Computed values

[r²SCAN] Rh2Y2Si3 (Cmcm, orthorhombic): field gradient Vzz (Rh) = -7.04 ×10²¹ V/m², field gradient's asymmetry (Rh) = 0.35
[r²SCAN] W2CrB2 (P4/mbm): field gradient Vzz (W) = -2.13 ×10²¹ V/m², field gradient's asymmetry (W) = 0.74, field gradient Vzz (Cr) = 1.80 ×10²¹ V/m², field gradient's asymmetry (Cr) = 0.00, quadrupole coupling size (Cr) = 6.53 MHz, highest NQR line (Cr) = 3.27 MHz
[r²SCAN] BiAuMg4 (P4/mmm, tetragonal): field gradient Vzz (Mg) = -1.09 ×10²¹ V/m², field gradient's asymmetry (Mg) = 0.81, quadrupole coupling size (Mg) = 5.27 MHz, highest NQR line (Mg) = 1.44 MHz, field gradient Vzz (Bi) = 16.6 ×10²¹ V/m², field gradient's asymmetry (Bi) = 0.00
[r²SCAN] Na3Sc2PaS6 (C2/m): field gradient Vzz (Sc) = 0.06 ×10²¹ V/m², field gradient's asymmetry (Sc) = 0.52, quadrupole coupling size (Sc) = 0.340 MHz, highest NQR line (Sc) = 0.071 MHz
[r²SCAN] AlPdCa2O6 (P2_1/c, monoclinic): field gradient Vzz (Ca) = -2.29 ×10²¹ V/m², field gradient's asymmetry (Ca) = 0.58, quadrupole coupling size (Ca) = 2.26 MHz, highest NQR line (Ca) = 0.467 MHz, field gradient Vzz (Al) = -0.29 ×10²¹ V/m², field gradient's asymmetry (Al) = 0.43
[r²SCAN] IrWNb14 (Cmmm, orthorhombic): field gradient Vzz (W) = 20.6 ×10²¹ V/m²
[r²SCAN] PtScGe (P-62m, hexagonal): field gradient Vzz (Sc) = -1.84 ×10²¹ V/m², field gradient's asymmetry (Sc) = 0.47, quadrupole coupling size (Sc) = 9.79 MHz, highest NQR line (Sc) = 2.05 MHz, field gradient Vzz (Ge) = 4.36 ×10²¹ V/m², field gradient's asymmetry (Ge) = 0.80
[r²SCAN] GaCo2YC (Cmcm, orthorhombic): field gradient Vzz (Y) = -3.01 ×10²¹ V/m², field gradient's asymmetry (Y) = 0.26, field gradient Vzz (Co) = 4.68 ×10²¹ V/m², field gradient's asymmetry (Co) = 0.64, quadrupole coupling size (Co) = 47.5 MHz, highest NQR line (Co) = 9.74 MHz
[r²SCAN+rVV10] ZnCs4H6 (Cm, monoclinic): field gradient Vzz (Zn) = -1.26 ×10²¹ V/m², field gradient's asymmetry (Zn) = 0.40, quadrupole coupling size (Zn) = 3.71 MHz, highest NQR line (Zn) = 1.08 MHz
[r²SCAN] MnTl2K2O6 (C2/m, monoclinic): field gradient Vzz (K) = -4.30 ×10²¹ V/m², field gradient's asymmetry (K) = 0.20, quadrupole coupling size (K) = 6.27 MHz, highest NQR line (K) = 3.16 MHz, field gradient Vzz (Tl) = 18.2 ×10²¹ V/m², field gradient's asymmetry (Tl) = 0.09
[r²SCAN] In4La9 (I4/m, tetragonal): field gradient Vzz (In) = 3.32 ×10²¹ V/m², field gradient's asymmetry (In) = 0.29, quadrupole coupling size (In) = 62.1 MHz, highest NQR line (In) = 10.3 MHz
[r²SCAN] Hf4CO (P21/c): field gradient Vzz (C) = 0.67 ×10²¹ V/m², field gradient's asymmetry (C) = 0.49, field gradient Vzz (O) = 0.48 ×10²¹ V/m², field gradient's asymmetry (O) = 0.77, quadrupole coupling size (O) = 0.296 MHz, highest NQR line (O) = 0.081 MHz
[r²SCAN] Sn2Ni (Cmce, orthorhombic): field gradient Vzz (Ni) = -0.98 ×10²¹ V/m², field gradient's asymmetry (Ni) = 0.17, quadrupole coupling size (Ni) = 3.83 MHz, highest NQR line (Ni) = 1.92 MHz
[r²SCAN] Ti6CON (P4_2nm, tetragonal): field gradient Vzz (C) = 0.67 ×10²¹ V/m², field gradient's asymmetry (C) = 0.57, field gradient Vzz (O) = -0.11 ×10²¹ V/m², field gradient's asymmetry (O) = 0.13, quadrupole coupling size (O) = 0.070 MHz, highest NQR line (O) = 0.021 MHz
[r²SCAN] PdRhCa2P2 (Pmc2_1, orthorhombic): field gradient Vzz (Rh) = -10.4 ×10²¹ V/m², field gradient's asymmetry (Rh) = 0.54
[r²SCAN] La8Rh5Cu (I-4): field gradient Vzz (Cu) = -6.30 ×10²¹ V/m², field gradient's asymmetry (Cu) = 0.00, quadrupole coupling size (Cu) = 33.5 MHz, highest NQR line (Cu) = 16.8 MHz
[r²SCAN] K4PbF6 (R-3c): field gradient Vzz (Pb) = -3.15 ×10²¹ V/m², field gradient's asymmetry (Pb) = 0.00, field gradient Vzz (F) = 1.76 ×10²¹ V/m², field gradient's asymmetry (F) = 0.44
[r²SCAN+U] magnesium manganite (P2_1, monoclinic): field gradient Vzz (Mg) = 1.72 ×10²¹ V/m², field gradient's asymmetry (Mg) = 0.21, quadrupole coupling size (Mg) = 8.28 MHz, highest NQR line (Mg) = 2.46 MHz
[r²SCAN] Al2Ga2Ba3 (Immm, orthorhombic): field gradient Vzz (Ga) = -4.58 ×10²¹ V/m², field gradient's asymmetry (Ga) = 0.52, quadrupole coupling size (Ga) = 18.9 MHz, highest NQR line (Ga) = 9.88 MHz, field gradient Vzz (Al) = -1.60 ×10²¹ V/m², field gradient's asymmetry (Al) = 0.20
[r²SCAN] AgMnSnS4 (Imma): field gradient Vzz (Sn) = 7.17 ×10²¹ V/m², field gradient's asymmetry (Sn) = 0.34
[r²SCAN] Ti3PtSr4O12 (P4/m, tetragonal): field gradient Vzz (Sr) = 2.25 ×10²¹ V/m², field gradient's asymmetry (Sr) = 0.69, quadrupole coupling size (Sr) = 16.6 MHz, highest NQR line (Sr) = 2.66 MHz
[r²SCAN] CoZnON (P4/nmm, tetragonal): field gradient Vzz (Zn) = 6.19 ×10²¹ V/m², field gradient's asymmetry (Zn) = 0.06, quadrupole coupling size (Zn) = 18.2 MHz, highest NQR line (Zn) = 5.47 MHz, field gradient Vzz (Co) = 13.2 ×10²¹ V/m², field gradient's asymmetry (Co) = 0.10
[r²SCAN] Lu2Ta2O7 (Fd-3m): field gradient Vzz (Lu) = -23.1 ×10²¹ V/m², field gradient's asymmetry (Lu) = 0.00, quadrupole coupling size (Lu) = 1946 MHz, highest NQR line (Lu) = 417 MHz, field gradient Vzz (Ta) = 25.3 ×10²¹ V/m², field gradient's asymmetry (Ta) = 0.00
[r²SCAN] AuPtPdB (R3m, rhombohedral): field gradient Vzz (Pd) = -5.47 ×10²¹ V/m², field gradient's asymmetry (Pd) = 0.00, quadrupole coupling size (Pd) = 87.4 MHz, highest NQR line (Pd) = 26.2 MHz, field gradient Vzz (B) = 0.77 ×10²¹ V/m², field gradient's asymmetry (B) = 0.00
[r²SCAN] Ru4ThP12 (Im-3, cubic): field gradient Vzz (Th) = 0.00 ×10²¹ V/m², field gradient Vzz (Ru) = 3.38 ×10²¹ V/m², field gradient's asymmetry (Ru) = 0.00, quadrupole coupling size (Ru) = 37.6 MHz, highest NQR line (Ru) = 11.3 MHz, field gradient Vzz (P) = -6.68 ×10²¹ V/m²
[r²SCAN+rVV10] RbAgHgCl4 (P21/m): field gradient Vzz (Rb) = -2.47 ×10²¹ V/m², field gradient's asymmetry (Rb) = 0.55, quadrupole coupling size (Rb) = 7.97 MHz, highest NQR line (Rb) = 4.18 MHz, field gradient Vzz (Ag) = 6.60 ×10²¹ V/m², field gradient's asymmetry (Ag) = 0.23
[r²SCAN] cubic YNaK2F6: field gradient Vzz (K) = 0.00 ×10²¹ V/m², field gradient Vzz (Na) = 0.00 ×10²¹ V/m², field gradient Vzz (Y) = 0.00 ×10²¹ V/m², field gradient Vzz (F) = -0.40 ×10²¹ V/m², field gradient's asymmetry (F) = 0.00
[r²SCAN] KRb2Cs3F6 (C2/m, monoclinic): field gradient Vzz (Rb) = 3.24 ×10²¹ V/m², field gradient's asymmetry (Rb) = 0.03, quadrupole coupling size (Rb) = 10.4 MHz, highest NQR line (Rb) = 5.23 MHz, field gradient Vzz (K) = 0.76 ×10²¹ V/m², field gradient's asymmetry (K) = 0.13
[r²SCAN+U] PuKO2 (R-3m, rhombohedral): field gradient Vzz (K) = -2.71 ×10²¹ V/m², field gradient's asymmetry (K) = 0.03, quadrupole coupling size (K) = 3.95 MHz, highest NQR line (K) = 1.97 MHz, field gradient Vzz (O) = 0.65 ×10²¹ V/m², field gradient's asymmetry (O) = 0.77
[r²SCAN+U] rubidium iron molybdate (P-3, trigonal): field gradient Vzz (Mo) = 2.37 ×10²¹ V/m², field gradient's asymmetry (Mo) = 0.01, quadrupole coupling size (Mo) = 1.26 MHz, highest NQR line (Mo) = 0.378 MHz
[r²SCAN+rVV10] YTlNa2Br6 (R3, rhombohedral): field gradient Vzz (Tl) = 5.34 ×10²¹ V/m², field gradient's asymmetry (Tl) = 0.00, field gradient Vzz (Y) = -0.35 ×10²¹ V/m², field gradient's asymmetry (Y) = 0.00
[r²SCAN+U] VHfSrO5 (C2/c, monoclinic): field gradient Vzz (Sr) = 11.9 ×10²¹ V/m², field gradient's asymmetry (Sr) = 0.47, quadrupole coupling size (Sr) = 87.8 MHz, highest NQR line (Sr) = 14.4 MHz, field gradient Vzz (Hf) = -36.9 ×10²¹ V/m², field gradient's asymmetry (Hf) = 0.08